DFT results

DFT (r2SCAN) predicts that Y₅PdAg₄ (P4/mmm) has an average volume per atom of 23.3 Å^3/atom. DFT (r2SCAN) predicts that Ta₂WOs (Fm3̄m) has an average volume per atom of 16.3 Å^3/atom. DFT (r2SCAN) predicts that ThCr2Si2-type LaIr₂Si₂ has a n(Si 3p) per atom summed over filled states of 2.7 and a centre of gravity of the occupied Si 3p states with respect to the Fermi energy of -4.36 eV. DFT (r2SCAN) predicts that Ta₁₈Ru₇ (I4/mmm) has an average volume per atom of 16.7 Å^3/atom.